{"formula": "Mg3SnSSe3", "sg": "Cm, No. 8", "xc": "DFT (PBEsol)", "volume of the unit cell (16 atoms) [Å³]": 339.6}
{"formula": "cubanite (CuFe2S3)", "sg": "Pnma, No. 62", "xc": "HSE06 hybrid DFT", "volume of the unit cell (Z = 4) [Å³]": 463.4}
{"formula": "BaAlGeH", "sg": "P3m1", "xc": "PET-OMAD-S (machine-learned potential)", "unit-cell volume [Å³]": 83.01, "number of formula units Z": 1}
{"formula": "Be2Mg3SSe4", "sg": "I-4m2, No. 119", "xc": "DFT (PBEsol)", "unit cell volume [Å³]": 428.1, "number of atoms in the cell": 20}
{"formula": "Ti3In", "sg": "I4/mmm, No. 139", "xc": "MACE-MPA-0 (machine-learned potential)", "conventional cell volume (Z = 2) [Å³]": 144.8}
{"formula": "Ta4RhSn", "sg": "I422, No. 97", "xc": "r2SCAN meta-GGA", "volume of the conventional unit cell (Z = 2) [Å³]": 218.2}
{"formula": "Ca2Sn3Al", "sg": "P1, No. 1", "xc": "optB88-vdW", "volume of the unit cell [Å³]": 165.4, "number of formula units Z": 1, "volume per atom [Å³]": 27.57}
{"formula": "FePdNi", "sg": "Ama2, No. 40", "xc": "DFT (PBEsol)", "unit cell volume (12 atoms) [Å³]": 147.4, "volume per atom [Å³]": 12.28}
{"formula": "MgHg2Te3", "sg": "Imm2, No. 44", "xc": "HSE06 hybrid DFT", "cell volume (12 atoms) [Å³]": 417.6}
{"formula": "ordered Mg0.25Zn0.75S", "sg": "R3m, No. 160", "xc": "HSE06 hybrid DFT", "cell volume V (hexagonal axes, 24 atoms) [Å³]": 494.9}
{"formula": "TiNi3", "sg": "Fm-3m, No. 225", "xc": "MACE-MPA-0 (machine-learned potential)", "unit cell volume (16 atoms) [Å³]": 188.6}
{"formula": "Al4As3Sb", "sg": "P3m1, No. 156", "xc": "PET-OMat-S (machine-learned potential)", "conventional cell volume [Å³]": 201.1, "number of formula units Z": 1}
{"formula": "KCuC2", "sg": "P4/mmm, No. 123", "xc": "SCAN", "unit-cell volume [Å³]": 88.49, "number of formula units Z": 1}
{"formula": "LuPtSn", "sg": "F-43m", "xc": "r2SCAN meta-GGA", "cell volume V [Å³]": 277.7, "number of formula units Z": 4}
{"formula": "BaSrTiSnO6", "sg": "I-4, No. 82", "xc": "MACE-MPA-0 (machine-learned potential)", "cell volume [Å³]": 267.3, "number of atoms in the cell": 20}
{"formula": "fluorite-type PtGa2", "xc": "LAK", "conventional cell volume (12 atoms) [Å³]": 216.1, "volume per atom [Å³]": 18.01}
{"formula": "La3NiAl3Sn2", "sg": "P-62m, No. 189", "xc": "r2SCAN meta-GGA", "conventional cell volume [Å³]": 221.4, "number of formula units Z": 1}
{"formula": "CdSc2S4", "sg": "Fd-3m", "xc": "rVV10", "unit-cell volume (56 atoms) [Å³]": 1273}
{"formula": "ordered MnAl0.5Ga0.5Ge", "sg": "Imma, No. 74", "xc": "r2SCAN meta-GGA", "cell volume V [Å³]": 359.4, "number of atoms in the cell": 24}
{"formula": "Ba2ScInTe5", "sg": "Cmc21, No. 36", "xc": "r2SCAN+rVV10", "volume of the unit cell (36 atoms) [Å³]": 1271}
{"formula": "Cs2LiCoF6", "sg": "R-3m, No. 166", "xc": "DFT (PBEsol)", "cell volume V (hexagonal axes, Z = 6) [Å³]": 931.8}
{"formula": "Cr7Hg4Zn2Al2", "sg": "Fd-3m", "xc": "DFT (PBE)", "volume of the conventional unit cell [Å³]": 2029, "number of atoms in the cell": 120}
{"formula": "V7Ir6", "sg": "R-3m, No. 166", "xc": "r2SCAN meta-GGA", "unit-cell volume (hexagonal axes) [Å³]": 566.3, "number of atoms in the cell": 39, "volume per atom [Å³]": 14.52}
{"formula": "Mg2Zn2Br3Cl5", "sg": "P1, No. 1", "xc": "PET-OMat-S+D3(BJ) (machine-learned potential)", "cell volume [Å³]": 280.7, "number of formula units Z": 1}
{"formula": "SnMoO3", "sg": "P-1", "xc": "r2SCAN+rVV10", "unit cell volume (Z = 2) [Å³]": 152.1, "volume per atom [Å³]": 15.21}
{"formula": "MgIn2SiP4", "sg": "I-42m, No. 121", "xc": "r2SCAN+rVV10", "cell volume [Å³]": 368.5, "number of atoms in the cell": 16, "volume per atom [Å³]": 23.03}
{"formula": "SnSi2O6", "sg": "C222, No. 21", "xc": "rigid-ion Morse (force field)", "conventional cell volume [Å³]": 302.6, "number of formula units Z": 2, "volume per atom [Å³]": 16.81}
{"formula": "TiTaNbCo", "sg": "F-43m, No. 216", "xc": "r2SCAN meta-GGA", "unit-cell volume (Z = 4) [Å³]": 244.4}
{"formula": "BaMg2S3", "sg": "Cmcm, No. 63", "xc": "r2SCAN meta-GGA", "unit cell volume (Z = 4) [Å³]": 627.4}
{"formula": "LiNdS2", "sg": "C2/m, No. 12", "xc": "r2SCAN meta-GGA", "cell volume V [Å³]": 720.3, "number of formula units Z": 8, "volume per atom [Å³]": 22.51}
{"formula": "MgCdIn4Se4S4", "sg": "F-43m", "xc": "r2SCAN+rVV10", "unit cell volume (56 atoms) [Å³]": 1360}
{"formula": "NbAu2", "sg": "Cmcm, No. 63", "xc": "PET-MAD-S 1.6 (machine-learned potential)", "unit cell volume (Z = 4) [Å³]": 209.3}